Computed values

crystal & space group & expt. & theory & remark & formation energy from the elements [eV/atom] \\
\hline
Sr$_{3}$Ga$_{2}$P$_{4}$ & C2/c & - & r2SCAN meta-GGA & - & -1.05 \\
rock-salt ytterbium(II) selenide & - & formation enthalpy = -443.9 kJ/mol (298 K, mean of second and third law, EuSe thermal functions used, Knudsen weight loss) & revPBE+D3 & - & -2.04 \\
CaAu$_{4}$Sn$_{12}$ & Im-3 & - & r2SCAN meta-GGA & - & -0.15 \\
Cu$_{2}$Ag & P-3m1 & - & r2SCAN+SOC & - & 0.14 \\
Mg$_{6}$NiPd$_{5}$ & Cmmm & - & r2SCAN meta-GGA & - & -0.61 \\
InBN$_{2}$ & P3m1 & - & DFT-LDA & doubtful: it includes the strain energy of another functional's geometry & 0.52 \\
SrInPuBr$_{6}$ & P-31c & - & r2SCAN+U & - & -1.84 \\
LaZrGa & P4/nmm & - & r2SCAN meta-GGA & - & -0.45 \\
Ca$_{2}$CuAu$_{3}$Al$_{4}$ & P-4m2 & - & r2SCAN meta-GGA & - & -0.60 \\
tantalum(IV) oxide & I4$_{1}$/amd & - & HSE06 hybrid DFT & doubtful: it includes the strain energy of another functional's geometry & -2.60 \\
Ag2SnTeO6 & C2/m & - & r2SCAN meta-GGA & - & -0.96 \\
Ca$_{2}$Au$_{2}$Ag$_{2}$Si$_{3}$Ge & C2 & - & DFT-LDA & doubtful: it includes the strain energy of another functional's geometry & -0.48 \\
K$_{6}$(XeO$_{6}$)(O$_{2}$) & P-1 & - & r2SCAN meta-GGA & - & -0.90 \\
Ag$_{2}$PdSn & Amm2 & - & SG4 & - & -0.08 \\
Li$_{4}$SrP$_{2}$ & R-3m & - & BEEF-vdW & - & -0.87 \\
EuHAsO$_{4}$ & P2/c & - & r2SCAN meta-GGA & - & -1.96 \\